Calculated properties

formula & space group & system & method & result \\
\hline
MgPd5Bi & P4/mmm & - & r2SCAN & bulk modulus 129 GPa \\
CdAsP & I212121 & - & HSE06 & net moment 0.0 μB/atom \\
SrCo4O8 & C2/m, #12 & for T = 300 K & r2SCAN+U & lattice thermal conductivity within one 100 nm grain (a) 22 W/(m K); lattice thermal conductivity within one 100 nm grain (b) 26 W/(m K); lattice thermal conductivity within one 100 nm grain (c) 7.1 W/(m K) \\
Na2ZnSn & Cmcm, #63 & - & r2SCAN & bulk modulus 22 GPa \\